{"formula": "monoclinic MgBi2O6", "sg": "C2/m", "xc": "r2SCAN+D3(BJ)", "cell volume (18 atoms) [Å³]": 242.2, "volume per atom [Å³]": 13.46}
{"formula": "cubic VIrAl2", "sg": "Fm-3m", "xc": "MACE-MPA-0 (machine-learned potential)", "cell volume (Z = 4) [Å³]": 219.8}